Simulation summary

## WHg₂O₄ (C2/c), gap: G0W0, wavelength: 589, thickness: 500
r²SCAN with independent particles and G0W0's gap, at long wavelengths results
zero-frequency IPA refractive index n(0): 2.27
independent-particle birefringence Δn in the long-wavelength limit: 0.377

## CaGaO₄B (Ccc2), gap: HSE06, wavelength: 589, thickness: 500
r²SCAN with independent particles and HSE06's gap, at long wavelengths results
zero-frequency IPA refractive index n(0): 1.62
independent-particle birefringence Δn in the long-wavelength limit: 0.029